Calculated properties

At the r²SCAN level, Y8PtZn2 (C2/m) shows a total spin mag. moment incl. SO coupling of 0.83 μB per formula unit.
At the r²SCAN level, YHSe (P-6m2) shows an electron–LO-phonon coupling constant αe of 0.527, a binding energy of the electron polaron of 27 meV, an e⁻ polaron eff. mass of 0.30 m_e, a hole Fröhlich parameter αh of 0.524, an Eb (hole polaron) of 26 meV and a polaron mass for holes of 0.27 m_e.
According to r2SCAN+rVV10, Cs₂MgPu₂S₆ (#12) has an effective mass of electrons of 14.00 m_e.
According to HSE, Y2Ru2Zn (Immm) (+2.4% shear strain between [010] and [100]) has a lowest ω_opt(Γ) (< 0 if imaginary) of 109.8 cm-1.
According to r2SCAN+U, MnAlGeO5 (Pnnm) has a compression modulus of 126 GPa.
At the r2SCAN+U level, Rb₄AgNp₃O₁₂ (#229) shows a maximum spin moment within an atomic sphere of 1.04 μ_B.
At the r²SCAN level, SrNiAuSn₂ (#129) shows a D(EF) of 0.42 per eV per atom.
At the HSE level, Sr₂ZnSbS₅ (#36) shows a calculated band gap in the presence of spin-orbit coupling of 0.00 eV.
According to r2SCAN with HSE06 band edges, N on Se's site in CuMg2GaSe4 (I-42m) (remark: further charges may be stable) has a ZPL (e⁻ capture at q = 0) of 1.54 eV, a relaxation energy E_rel (electron capture, initial charge 0) of 0.21 eV, a ⟨ħω⟩ (e⁻ capture, initial q = 0) of 45 meV, a classical CC-diagram barrier to nonradiative electron trapping by a defect of charge 0 of 2.16 eV, a luminescence band maximum for radiative capture of an electron by the defect with charge 0 of 1.33 eV and a free-to-bound emission linewidth at 300 K (electron capture in charge state 0) of 0.27 eV.
At the r²SCAN level, ZrTaGa₂ (#62) shows a mean ε2 over 800–2500 nm (interband only, no Drude term) of 33.
According to r²SCAN, KVO₂(SeO₄)·H₂O (#14) has a κph,a (300 K, r2SCAN BTE) of 1.45 W/(m K), a b-axis κl at T = 300 K obtained by solving the BTE with the r²SCAN functional of 1.49 W/(m K), a c-axis lattice thermal conductivity at 300 K from the Boltzmann transport equation with r2SCAN of 1.77 W/(m K), a phonon mean free path at 50% cumulative lattice thermal conductivity at 300 K (BTE, r2SCAN) of 10.4 nm, a lattice contribution to the thermal conductivity at 300 K (directional average, single isotope per element, r2SCAN + BTE) of 1.49 W/(m K) and a 4-phonon to total scattering rate ratio for heat-carrying modes (phonon BTE, r2SCAN, 300 K) of 22.0 %.
At the r²SCAN level, Mn₂FeIr (#216) shows a volumetric mass density of 10.92 g/cm^3, an E_hull (compound itself excluded from the hull) of 92 meV per atom, an atomisation energy per atom of 4.77 eV per atom and a DOS at the Fermi level of 0.20 per eV per atom.
According to SevenNet-0 (machine-learned potential), Cd₄SSeTe₂ (#8) (remark: without LO-TO splitting) has a maximum zone-center phonon frequency (no LO-TO splitting) of 233 cm-1.
At the r2SCAN with spin–orbit coupling level, electrons in the conduction band of TlBe₂F₅ (#15) shows a S (900 K, doping 1e+18 cm⁻³) of -612 uV/K, a S (900 K, doping 1e+19 cm⁻³) of -414 uV/K and a S (900 K, doping 1e+20 cm⁻³) of -220 uV/K.
At the r2SCAN+rVV10 level, PuI2Cl (Immm) shows an electric field gradient (EFG) Vzz at iodine nuclei of -18.3 ×10²¹ V/m², an iodine electric field gradient (EFG) asymmetry parameter of 0.18, a magnitude of CQ(I) of 304 MHz, a highest I NQR frequency of 90.8 MHz, an electric field gradient (EFG) Vzz at chlorine nuclei of 5.06 ×10²¹ V/m² and a chlorine electric field gradient (EFG) asymmetry parameter of 0.04.
According to r2SCAN+U, Mg₆NiO₈ (#225) (600 K) has a lattice contribution to the thermal conductivity of 9.6 W/(m K), an isotopically pure lattice thermal conductivity of 9.8 W/(m K), a lattice contribution to the thermal conductivity with 100 nm grains of 7.3 W/(m K), a lattice component of thermal diffusivity of 2.4 mm²/s, a heat capacity at constant volume (Cv) of 3.94 MJ/(m³ K) and an anharmonic phonon line width in % of frequency (heat-capacity-weighted average) of 1.8.
At the optB88-vdW level, SrPdCuZn (#160) shows a mean density of states in a window of roughly ±0.2 eV centred on EF of 0.422 states/eV per atom and an avg. Fermi velocity vF of 6.750 10⁵ m/s.
At the GGA-PBEsol level, a neutral vacant cesium site (VCs) in Cs₂ReFBr₅ (#107) (relative to the pure elements, supercell of 36 atoms) (remark: not the ground state) shows an energy of formation of 3.82 eV.
At the r2SCAN+rVV10 level, F-43m GaSb(110) on Pnma GeS(100) shows a work of separation of 0.284 J m⁻², a smallest cross-interface atomic separation of 3.38 Å and an interface dipole Δ of -0.127 eV.
At the r²SCAN level, LaCu5Au7 (Imm2) shows a DOS at the Fermi level (SOC included) of 0.30 per eV per atom.
At the r2SCAN+rVV10 level, NbV₂S₆ (#12) shows a magnetization M of 0.29 Bohr magnetons per atom.
According to r2SCAN with spin–orbit coupling, electrons in PbPtF6 (R-3m) has a maximum power factor per unit relaxation time (PF/τ) at 300 K of 4.5 ×10¹⁰ W/(m K² s), a maximum power factor per unit relaxation time (PF/τ) at 600 K of 17 ×10¹⁰ W/(m K² s) and a maximum power factor per unit relaxation time (PF/τ) at 900 K of 33 ×10¹⁰ W/(m K² s).
According to r2SCAN with HSE06 band edges, Co on Mg's site in MgPd2PtO6 (Cmmm) has an unpaired-spin count for q = 0 of 3.
According to r2SCAN with spin–orbit coupling, electrons in the conduction band of Ca₆Si₂NF (#225) (remark: The undoped crystal's own electrons and holes change the coefficient by 10 μV/K or more up to 10¹⁸ per cm³ at 600 K and up to 10¹⁹ at 900 K, and the second set's often at heavier doping and lower temperature too. Those values, of which some even have their sign reversed, hang on the gap, and on giving electrons and holes the same relaxation time. r2SCAN usually makes a gap too narrow. HSE06 gives these bands a gap of 0.66 eV) has a S (600 K, doping 1e+18 cm⁻³) of -249 uV/K, a S (600 K, doping 1e+19 cm⁻³) of -258 uV/K and a S (600 K, doping 1e+20 cm⁻³) of -111 uV/K.
At the r2SCAN+rVV10 level, amorphous Zr67Hf33 oxide (remark: a learned potential made the glass; this method failed its lab check; its conductivities tend to be low) shows an Allen–Feldman (AF) thermal conductivity at T = 300 K of 0.975 W/(m K) and a thermal diffusivity at 300 K of 0.381 mm²/s.
At the GGA-PBEsol level, Mn2Fe3GaS8 (R-3m) shows a V/N of 15.8 Å^3/atom.
According to r2SCANh, Na₂YAsO₄ (#10) has a calculated direct gap Eg,dir of 2.871 eV.
At the r²SCAN level, ordered Sr₀.₂₅Ca₀.₇₅Ag₂ (#160) shows a D(EF) of 0.52 per eV per atom.
According to HSE, orthorhombic silver aluminate(100) (terminated by O over AgAl, from the bulk band edges) has a VBM depth below vacuum of 6.88 eV.
At the GGA-PBEsol level, CsRbCa₂AsSb (#99) shows a total (electronic + ionic) dielectric constant of 12.3.
At the r²SCAN level, Ca₂BiGaO₆ (#146) shows a modulus of rigidity (G) of 63 GPa and a tensile modulus of 164 GPa.
According to r2SCAN+rVV10, PdGa₃(NO₂)₄(NO₃)₁₆(112̄) (#5) (remark: perhaps lowered by a distortion) has a surface energy per unit area of 0.26 J m⁻².